Computed values

ZrS2 in C2/m | DFT-HSE06 | calculated energy band gap 1.79 eV [measured: ZrS2 (P-3m1): band gap = 1.82 eV]
KRbTl2O2 in Cm, (010) biaxial strain, ε = -2.4% | TPSSh | calculated energy band gap 1.84 eV
CaSmGa3O7 in Cmm2 | DFT-HSE06 (remark: 4f levels left out) | calculated energy band gap 4.95 eV
Ba4Cu4TeSSe4 in P-1 | DFT-r2SCAN | calculated energy band gap 1.22 eV
HfSn3SSe7 in P3m1, +2.4% biaxial strain in the (0001) plane | B3LYP | calculated energy band gap 1.58 eV
CI3F3Ge in C2/m, on the lattice of CI3F3Si | DFT (LDA) | calculated energy band gap 1.45 eV
Cu3Zn3Te2O12 in I213 | DFT-HSE06 | calculated energy band gap 2.91 eV
TlHfO(AsO4) in Pna21 | DFT-HSE06 | calculated energy band gap 5.11 eV
RaSr3Zr4O12 in P4/mmm | r2SCANh | calculated energy band gap 4.64 eV
Sc3SiC in Pm-3m | DFT-r2SCAN | calculated energy band gap 0.00 eV
Hf(CN2)2 (hafnium carbodiimide) in Pbcn | DFT-HSE06 | calculated energy band gap 3.86 eV
Cd2Zn4S5Te in P3, at the lattice parameters of Mg2Zn4S5Te | GW (G0W0 from r2SCAN) | calculated energy band gap 2.97 eV
CrSnSe2 in P21/m | DFT-HSE06 | calculated energy band gap 0.00 eV
La2Ru3CoGa4 in P-4m2 | DFT-HSE06 | calculated energy band gap 0.00 eV
Li2BeSi in F-43m | GW (G0W0 from HSE06) | calculated energy band gap 0.86 eV
Ti2Mo2S5Se3 in P3m1, +3.38% shear strain between [11-20] and [1-100] | GFN1-xTB (tight binding) (remark: doubtful: the gap is so narrow that the bands may be crossed or inverted) | calculated energy band gap 0.12 eV
Zn2Sn3O8 in P63mc | DFT-HSE06 | calculated energy band gap 3.24 eV
SrCrF5 in P212121 | DFT-HSE06 | calculated energy band gap 5.81 eV
LuScCu2Si2 in P-6m2 | WC | calculated energy band gap 0.00 eV
CuAg3 in P-6m2 | DFT-PBEsol | calculated energy band gap 0.00 eV
Co4PdNi in P3m1, (11-20)-oriented surface, 3.8 Å thick film | DFT-HSE06 | calculated energy band gap 0.00 eV
LiBS2 (lithium metathioborate) in I-42d | DFT-HSE06 | calculated energy band gap 3.33 eV
W2SSeTe2 in P3m1 | evGW0@PBEsol | calculated energy band gap 0.79 eV
Sr5MgS6 in C2/m | DFT-HSE06 | calculated energy band gap 3.54 eV